TiSnO3 [P-31c, No. 163] was studied in r²SCAN, where its net magnetic moment equals 0.00 μB per formula unit.
BaCoMnF7 [C2, No. 5] was studied in r²SCAN, where its net magnetic moment equals 0.00 μB per formula unit.
Within r²SCAN, Zr3Re2OsSi2B [Amm2] is found to have a net magnetic moment of 0.00 μB per formula unit.
Rh2CoGe [I4/mmm, No. 139] was studied in GGA-PBEsol, where its net magnetic moment equals 2.14 μB per formula unit.
Rb2PdC4 [P-3m1] was studied in r2SCAN+rVV10, where its net magnetic moment equals 0.00 μB per formula unit.
AgHoO2 [R-3m, No. 166] was studied in HSE (remark: not the ground state), where its net magnetic moment equals 4.0 μB per formula unit.
NaFeO6I [P312, No. 149] was studied in HSE, where its net magnetic moment equals 2.00 μB per formula unit.
NaAgBr2 [R-3m] was studied in r²SCAN, where its net magnetic moment equals 0.00 μB per formula unit.
Within r2SCAN+rVV10, Nb3SbS6 [P6_322, No. 182] is found to have a net magnetic moment of 0.00 μB per formula unit.
Within r2SCAN+U, KFePO4 [P21/c] is found to have a net magnetic moment of 0.00 μB per formula unit.
KVSe2O8 [C2/m] was studied in rMGGAC (remark: another spin order may be lower), where its net magnetic moment equals 2.00 μB per formula unit.
Within r2SCAN+U, GeW6O14 [P3, No. 143] is found to have a net magnetic moment of 0.00 μB per formula unit.
Within r2SCAN+rVV10, bcc sulfur hexafluoride is found to have a net magnetic moment of 0.00 μB per formula unit.
Li15Lu16AuO32 [Cm] was studied in HSE, where its net magnetic moment equals 0.00 μB per formula unit.
Sr2RhZrO6 [C2/m, No. 12] was studied in r²SCAN, where its net magnetic moment equals 1.0 μB per formula unit.
YThP2 [Pmmn, No. 59] was studied in r²SCAN, where its net magnetic moment equals 0.00 μB per formula unit.